We ran r2SCAN on CaBe4SiP2 (R-3m) and found that its conventional cell volume (hexagonal axes) is 350.4 Å³ and its number of atoms in the cell is 24.
When Zn2Si2PSb3 (C2) is calculated with PBEsol+D3(BJ), the unit-cell volume is 390.3 Å³ and the number of formula units Z is 2.
When MoInO4 (P21/c) is calculated with SevenNet-0 (machine-learned potential), the volume of the conventional unit cell is 151.3 Å³, the number of formula units Z is 2 and the volume per atom is 12.61 Å³.
When Rb6Te5Se (P31m) is calculated with PBEsol, the cell volume V (Z = 1) is 523.8 Å³.
We ran OFR2 on BaZnCu2P2 (P-3m1) and found that its unit cell volume is 105.6 Å³ and its number of formula units Z is 1.
We ran PBE0 on chromium(III) oxide chloride (Pmmn) and found that its volume of the conventional unit cell is 107.3 Å³ and its number of formula units Z is 2.
When cubic zinc(II) sulfide is calculated with PBEsol+D3(BJ), the unit cell volume is 149.7 Å³ and the number of atoms in the cell is 8.
When HfGeSi2O8 (P3) is calculated with r2SCAN, the unit cell volume is 223.2 Å³ and the number of formula units Z is 1.
When Zr2ZnN (R-3m) is calculated with PET-OMat-S (machine-learned potential), the conventional cell volume (hexagonal axes) is 195.2 Å³, the number of atoms in the cell is 12 and the volume per atom is 16.27 Å³.
When Sr2ScPt3Ge4 (P-4m2) is calculated with r2SCAN, the unit cell volume (Z = 1) is 205.4 Å³.
When ordered Sn0.125Ge0.75Si0.125 (R3m) is calculated with HSE06, the unit cell volume (hexagonal axes, 24 atoms) is 576.6 Å³.
When Sr2Mg2Zn3AgSi4 (Cm) is calculated with PET-MAD-S 1.6 (machine-learned potential), the unit-cell volume (24 atoms) is 488.5 Å³.
When LaCu2GaAl (I-4m2) is calculated with r2SCAN, the unit-cell volume is 184.4 Å³ and the number of formula units Z is 2.
When BaBi2O4 (C2/m) is calculated with r²SCAN+D3(BJ), the volume of the conventional unit cell is 530.7 Å³, the number of formula units Z is 4 and the volume per atom is 18.95 Å³.
We ran rev-vdW-DF2 on Rh3Ga2S2 (R-3m) and found that its unit cell volume (hexagonal axes) is 341.5 Å³ and its number of formula units Z is 3.
When SnSb2O6 (C2/c) is calculated with LDA, the volume of the conventional unit cell (36 atoms) is 454.9 Å³.
We ran vdW-DF3-opt2 on ordered Cu3Se1.5S0.5 (R3) and found that its unit cell volume (hexagonal axes) is 484.1 Å³ and its number of atoms in the cell is 30.
We ran PET-MAD-S 1.6+D3(BJ) (machine-learned potential) on LaHI2 (Cmcm) and found that its unit cell volume (Z = 4) is 478.6 Å³ and its volume per atom is 29.91 Å³.
We ran MACE-MPA-0 (machine-learned potential) on AuCuGa2O4 (P-6m2) and found that its conventional cell volume (Z = 1) is 96.63 Å³.
When Ba5Nb4O15 (P-3m1) is calculated with r2SCAN, the unit cell volume is 345.5 Å³ and the number of atoms in the cell is 24.
When LiCdSb (P63mc) is calculated with PBEsol, the volume of the conventional unit cell (Z = 2) is 141.1 Å³.
When Ir6Sn4GeB2 (Amm2) is calculated with r2SCAN, the unit-cell volume (Z = 2) is 417.6 Å³.
We ran r2SCAN on La2MgAl (Fm-3m) and found that its unit cell volume is 467.8 Å³ and its number of atoms in the cell is 16.
When BaSrHgPb (F-43m) is calculated with BEEF-vdW, the volume of the unit cell (16 atoms) is 600.2 Å³.